Computed values

compound  symmetry  system  functional  remark  mean Fermi velocity [10⁵ m/s]
SnTi₃  Pm3̄m  -  PBEsol  doubtful  1.914
AsS₂  P3̄m1  -  PBEsol  doubtful  4.991
GaZn₂Ca  R3̄m  -  optB86b-vdW  doubtful  6.904
Ir2InPb  P4/mmm  on the lattice of Ir2InGa  HSE06  doubtful  9.491
InGe  Fd-3m  -  PBEsol+SOC  doubtful  9.988
Zr₂C (dizirconium carbide)  P3̄m1  -  HSEsol  doubtful  4.403